Formula; Space group; Theory; Remark; Net magnetic moment [μB/formula unit]
WGe; P4/nmm, No. 129; r2SCAN; -; 0.00
BaHg; Pm-3m; r2SCAN; -; 0.00
V₆IrCo; I4/mmm, No. 139; r2SCAN; another spin order may be lower; 1.48
RbCoGe2O6; C2/c; r²SCAN+rVV10; -; 0.00
Pr₃Au₃Bi₄; I4̄3d, No. 220; r2SCAN; 4f moments left out; 0.00
KNa2Au3Bi2; R-3m; r²SCAN+rVV10; -; 0.00
FePt5P; P4/mmm; r2SCAN; -; 0.00
Cd3MnO4; Pm-3m; r²SCAN+U; -; 0.00
YPtGe₂; Immm, No. 71; r2SCAN; -; 0.00
Pd₅Pt; C2/m, No. 12; r2SCAN; -; 2.40
CsCdSbSe3; Ama2; r2SCAN; -; 0.00
Tb₃MgIn₂; P3̄m1, No. 164; r²SCAN+rVV10; 4f moments left out; 0.00
Cu₂InAlSe₂S₂; P1, No. 1; HSE06; -; 0.00
Ir₅Bi; P3̄, No. 147; r2SCAN; -; 0.00
Cs2RhCl2Br4; I4/mmm; PBEsol; another spin order may be lower; 0.93
Ti₇B₁₀C₂; P6̄m2, No. 187; PBE; -; 0.00
Ta₃FeRu₂; Cmmm, No. 65; r2SCAN; -; 2.09
GdFeBr; P-3m1; r²SCAN+rVV10; the magnetic order is undecided; 5.92
CoPtNi₃Cu₂Al₇; Amm2, No. 38; vdW-DF2; -; 0.33
TaZn₂; P6₃/mmc, No. 194; r2SCAN; -; 0.00
Co₃Pt₂O₇; P3, No. 143; r2SCAN; the magnetic order is undecided; 1.08
FeV₂N₃; P6̄m2, No. 187; PBEsol; -; 0.00
Cu3Au-type MnPt₃; -; HSE06; -; 5.06
MoMn₂Al; Fm3̄m, No. 225; LDA; -; 1.02
Ag₂PdP₂O₇; C2/c, No. 15; r²SCAN+rVV10; -; 0.00
ZrSe₂I₂; C2/m, No. 12; r²SCAN+rVV10; -; 0.00
Zr₃TiVN₅; Imm2, No. 44; r2SCAN; not the ground state; 2.32
MoCo3; Pmmn; optB88-vdW; another spin order may be lower; 1.27
TmCrGe; Imma, No. 74; r2SCAN; 4f moments left out; 0.00
MgRhF₆; R3̄, No. 148; mBEEF; -; 1.00
BaSi₂S₅; C2, No. 5; r²SCAN+rVV10; -; 0.00
dolomite-type MgSn(BO₃)₂; -; HSE06; -; 0.00